First-principles data

crystal; space group; functional; energy spacing of the two uppermost valence bands [eV]
C16H18O2; C2/c; r2SCAN+rVV10; 0.00
monoclinic Ca₂WO₅; C2; r2SCAN; 0.27
orthorhombic Cs₂BeBr₄; Pnma; r2SCAN+rVV10; 0.00
monoclinic RbGa₃Br₈; C2/m; r2SCAN+rVV10; 0.42
monoclinic In₂Sn₃Br₈; C2/m; r2SCAN+rVV10; 0.51
rhombohedral LiCuF₂; R3̄m; r2SCAN; 0.87
ThFe4P12; Im-3; r2SCAN; 0.21
tetragonal Cs₄HTeCl; I4mm; r2SCAN+rVV10; 0.00
trigonal Ba₃CdTa₂O₉; P3̄m1; r2SCAN; 0.00
orthorhombic K₂NiSb₂; Cmcm; r2SCAN+rVV10; 0.34
monoclinic KTlZnCl₄; P2₁/m; r2SCAN+rVV10; 0.00
monoclinic KAl₂VO₆; C2/c; r2SCAN; 0.02